Calculated properties

Calculations on Ti₃Mo in Immm with DFT-PBEsol yield a min. optical phonon freq. at Γ (imag. as negative) of 84.23 cm⁻¹, a λ_ep of 0.938 and an electronic mean free path at room temperature of 1.935 nm.
Calculations on In₂AlNAs₂ in I-4m2 with PET-OMAD-S (machine-learned potential) yield a min. optical phonon freq. at Γ (imag. as negative) of 63.35 cm⁻¹.
With PET-OMat-S (machine-learned potential), we obtain for In₃GaSb₄ in R3m (remark: metallic, and in good metals electrons carry most of the heat; the lattice part leaves out scattering by electrons, so may be too high) a min. optical phonon freq. at Γ (imag. as negative) of 21.74 cm⁻¹, a lattice thermal conductivity at room temperature, averaged over x, y and z of 8.008 W/m·K, a lattice thermal conductivity perpendicular to the c axis at room temperature of 8.465 W/m·K and a mean κ_lat of the monoisotopic crystal at room temperature of 8.051 W/m·K.
With MACE-MPA-0 (machine-learned potential), we obtain for Sr₂RuRhFe₂Si₄ in C222 a min. optical phonon freq. at Γ (imag. as negative) of 110.0 cm⁻¹.
Calculations on Fe2As2O7 in C2/m (on the lattice of Fe2P2O7) with PET-OMat-S (machine-learned potential) (remark: doubtful: it relaxed to a cell whose proportions differ from the given one's by over 8%) yield a min. optical phonon freq. at Γ (imag. as negative) of -129.4 cm⁻¹.
Calculations on HfTiPd2W2 in Imm2 (+2.25% uniaxial strain along [010]) with hybrid DFT (HSE06) yield a min. optical phonon freq. at Γ (imag. as negative) of -37.25 cm⁻¹.
With r2SCAN+rVV10, we obtain for W₃VSe₄Te₄ in Pmm2 a min. optical phonon freq. at Γ (imag. as negative) of 20.83 cm⁻¹.
With DFT-PBEsol, we obtain for TiY₃N₄ in Pm a min. optical phonon freq. at Γ (imag. as negative) of 87.30 cm⁻¹.
With PET-OMat-S (machine-learned potential), we obtain for WNi₆Zn in P4/mmm (under biaxial strain of +2% in the (001) plane) a min. optical phonon freq. at Γ (imag. as negative) of 130.7 cm⁻¹.
Calculations on TaWSe₂Te₂ in P-6m2 with rVV10 yield a min. optical phonon freq. at Γ (imag. as negative) of 19.53 cm⁻¹.
With EAM (force field), we obtain for TiTaWMo in Pmmm a min. optical phonon freq. at Γ (imag. as negative) of 98.62 cm⁻¹.
With DFT (r2SCAN), we obtain for α-WSnO₄ (under biaxial strain of +2.25% in the (100) plane, other dimensions fixed) a min. optical phonon freq. at Γ (imag. as negative) of -47.96 cm⁻¹.
With PET-OMat-S (machine-learned potential), we obtain for CaHfIr in P4/nmm a min. optical phonon freq. at Γ (imag. as negative) of 81.46 cm⁻¹.
With hybrid DFT (HSE06), we obtain for SrZn2Al2 in P4/mmm a min. optical phonon freq. at Γ (imag. as negative) of 130.4 cm⁻¹.
Calculations on V₃W₅ in Im-3m (under biaxial strain of +0.75% in the (110) plane) with PET-OMat-S (machine-learned potential) yield a min. optical phonon freq. at Γ (imag. as negative) of 139.0 cm⁻¹.
With DFT (r2SCAN), we obtain for AgAlSe2 in P-4m2 (-1.5% biaxial strain in the (001) plane) a min. optical phonon freq. at Γ (imag. as negative) of 46.75 cm⁻¹, a lattice thermal conductivity at room temperature, averaged over x, y and z of 1.521 W/m·K, a lattice thermal conductivity perpendicular to the c axis at room temperature of 1.832 W/m·K, a κ_L,c(300 K) of 0.898 W/m·K and a mean κ_lat of the monoisotopic crystal at room temperature of 1.528 W/m·K.
Calculations on SrAs₃ in C2/m with DFT-PBEsol yield a min. optical phonon freq. at Γ (imag. as negative) of 49.15 cm⁻¹.
With DFT (r2SCAN), we obtain for Zn₆HfO₈ in Fm-3m a min. optical phonon freq. at Γ (imag. as negative) of 46.13 cm⁻¹, a one-third of the trace of the high-frequency dielectric tensor of 4.526, a long-wavelength refractive index n_∞ averaged over polarisation directions of 2.127 and a birefringence (n_e − n_o) of 0.000.
With DFT-PBEsol, we obtain for Sn₂Hg₂ZnS₅ in I-4m2 a min. optical phonon freq. at Γ (imag. as negative) of -67.54 cm⁻¹.
With MACE-MPA-0 (machine-learned potential), we obtain for Sn₂GeSi in P-4m2 a min. optical phonon freq. at Γ (imag. as negative) of 66.59 cm⁻¹.
With DFT (r2SCAN), we obtain for InAlN₂ in Pmn2₁ a min. optical phonon freq. at Γ (imag. as negative) of 106.2 cm⁻¹, a lattice thermal conductivity at room temperature, averaged over x, y and z of 65.94 W/m·K and a mean κ_lat of the monoisotopic crystal at room temperature of 66.34 W/m·K.
With DFT-PBEsol, we obtain for NbVO5 in Ama2 (+3.6% biaxial strain in the (001) plane, other dimensions held) a min. optical phonon freq. at Γ (imag. as negative) of 95.61 cm⁻¹, a one-third of the trace of the high-frequency dielectric tensor of 3.627 and a long-wavelength refractive index n_∞ averaged over polarisation directions of 1.905.
Calculations on Zn₂Cl₃Br in Pmm2 with DFT (LDA) yield a min. optical phonon freq. at Γ (imag. as negative) of 41.27 cm⁻¹.
With DFT-PBEsol, we obtain for LaRhAs in I4₁md a min. optical phonon freq. at Γ (imag. as negative) of 65.18 cm⁻¹.
With DFT (r2SCAN), we obtain for cubic BAs (-2% uniaxial strain parallel to [001]) a min. optical phonon freq. at Γ (imag. as negative) of 706.9 cm⁻¹, a lattice thermal conductivity at room temperature, averaged over x, y and z of 1410 W/m·K, a lattice thermal conductivity perpendicular to the c axis at room temperature of 1428 W/m·K, a κ_L,c(300 K) of 1375 W/m·K and a mean κ_lat of the monoisotopic crystal at room temperature of 1654 W/m·K. In experiments on BAs (zincblende, F-43m), the thermal conductivity is 1000 W/(m K) (single crystal, grown by chemical vapor transport). In experiments on unstrained BAs (cubic, F-43m), the thermal conductivity is 1300 W/(m K). In experiments on unstrained BAs (zincblende, F-43m), the thermal conductivity is 11.4 W/(cm K).
Calculations on NbW₃ in P4/mmm with SOGGA yield a min. optical phonon freq. at Γ (imag. as negative) of 132.9 cm⁻¹.
Calculations on CdBe₆S₇ in R3m with DFT-PBEsol yield a min. optical phonon freq. at Γ (imag. as negative) of 43.40 cm⁻¹.
Calculations on HfAg₅ in P4/mmm (under biaxial strain of +1% in the (001) plane) with hybrid DFT (HSE06) yield a min. optical phonon freq. at Γ (imag. as negative) of 51.40 cm⁻¹.
Calculations on NaRhSe₂ in R-3m (fixed NaRhS₂ cell) with DFT (r2SCAN) yield a min. optical phonon freq. at Γ (imag. as negative) of 182.1 cm⁻¹.
With PET-MAD-S 1.6+D3(BJ) (machine-learned potential), we obtain for zinc-blende HgTe (under biaxial strain of +2.4% in the (001) plane) a min. optical phonon freq. at Γ (imag. as negative) of 99.91 cm⁻¹, a lattice thermal conductivity at room temperature, averaged over x, y and z of 1.829 W/m·K, a lattice thermal conductivity perpendicular to the c axis at room temperature of 1.906 W/m·K, a κ_L,c(300 K) of 1.677 W/m·K and a mean κ_lat of the monoisotopic crystal at room temperature of 1.837 W/m·K. When HgTe (F-43m) is measured, the thermal conductivity is 2 W/(m K) (298 K, undoped). When unstrained HgTe (F-43m) is measured, the thermal conductivity is 0.02 W/(cm K). When unstrained HgTe (zincblende, F-43m) is measured, the thermal conductivity is 2.1 W/(m K) (polycrystal, 293 K, lattice part).
Calculations on Nb4N2SnS in P-6m2 with PET-OMat-S (machine-learned potential) yield a min. optical phonon freq. at Γ (imag. as negative) of 73.16 cm⁻¹.
Calculations on InS in Fmm2 with DFT (LDA) yield a min. optical phonon freq. at Γ (imag. as negative) of 40.86 cm⁻¹.